Task: estimate the PET-OMat-S (machine-learned potential) result for Sr2IrCu (No. 160).
Answer: volume of the unit cell (hexagonal axes, Z = 3) 371.8 Å³ and volume per atom 30.98 Å³

Q: What does r²SCAN give for Ca3Ga3Al2 (No. 63)?
A: The cell volume V is 724.8 Å³ and the number of atoms in the cell is 32.

Q: What does r²SCAN give for AuBe5-type UNi5?
A: The unit-cell volume is 301.4 Å³ and the number of formula units Z is 4.

Task: estimate the vdW-DF-C09 result for CsKZnSe2 (No. 115).
Answer: volume of the unit cell (Z = 1) 158.6 Å³ and volume per atom 31.72 Å³

Q: What does rVV10 give for TlAsS2 (P21/c)?
A: The cell volume is 857.0 Å³ and the number of atoms in the cell is 32.

Task: estimate the r²SCAN+U result for Sr2FePtO6 (No. 14).
Answer: cell volume (20 atoms) 244.4 Å³ and volume per atom 12.22 Å³

Q: What does DFT-LDA give for GeSc2Se2Te2 (No. 44)?
A: The volume of the conventional unit cell is 347.4 Å³ and the number of atoms in the cell is 14.

Q: What does PBE+D3 give for B2 ZrCo (Pm-3m)?
A: The unit cell volume is 31.44 Å³, the number of formula units Z is 1 and the volume per atom is 15.72 Å³.

Task: estimate the BEEF-vdW result for Ni2AuAgPb4 (No. 10).
Answer: volume of the conventional unit cell (8 atoms) 190.0 Å³ and volume per atom 23.75 Å³

Q: What does r²SCAN+U give for NiGaF6 (No. 148)?
A: The cell volume V (hexagonal axes) is 272.9 Å³ and the number of formula units Z is 3.

Task: estimate the GGA-PBEsol result for ordered Zr0.25Ti0.75Si0.5Ge0.5 (No. 6).
Answer: cell volume (8 atoms) 126.5 Å³

Task: estimate the PET-OMat-S (machine-learned potential) result for RhCo2 (No. 129).
Answer: unit cell volume (Z = 2) 72.23 Å³

Task: estimate the r²SCAN+U result for NaTl2CrCl6 (No. 164).
Answer: cell volume (10 atoms) 283.4 Å³

Q: What does GGA-PBE give for Ti2TaVO8 (No. 1)?
A: The unit cell volume is 132.0 Å³ and the number of atoms in the cell is 12.

Q: What does vdW-DF-C09 give for ordered ZrS1.5Te0.5 (No. 156)?
A: The conventional cell volume is 139.3 Å³, the number of atoms in the cell is 6 and the volume per atom is 23.21 Å³.

Task: estimate the GGA-PBEsol result for SnOS (No. 198).
Answer: unit cell volume (Z = 4) 187.8 Å³ and volume per atom 15.65 Å³

Q: What does rev-vdW-DF2 give for PdNb2S6 (No. 12)?
A: The unit cell volume (18 atoms) is 344.3 Å³.

Task: estimate the r²SCAN result for Li (Fm-3m).
Answer: cell volume (4 atoms) 83.99 Å³

Q: What does DFT-LDA give for SnB2Se4 (I422)?
A: The conventional cell volume is 281.5 Å³ and the number of formula units Z is 2.

Task: estimate the GGA-PBE result for spinel MgRh2O4.
Answer: unit cell volume 641.0 Å³, number of formula units Z 8 and volume per atom 11.45 Å³

Q: What does GGA-PBE give for In2AlN3 (Cmc21)?
A: The unit cell volume is 336.8 Å³ and the number of formula units Z is 4.

Task: estimate the r²SCAN result for CdGeTeO6 (No. 149).
Answer: volume of the conventional unit cell 108.0 Å³ and number of atoms in the cell 9

Task: estimate the r²SCAN result for LaZrGa3 (No. 63).
Answer: volume of the unit cell (20 atoms) 438.2 Å³

Task: estimate the r²SCAN+rVV10 result for HgCr2O7 (No. 145).
Answer: cell volume 411.0 Å³, number of formula units Z 3 and volume per atom 13.70 Å³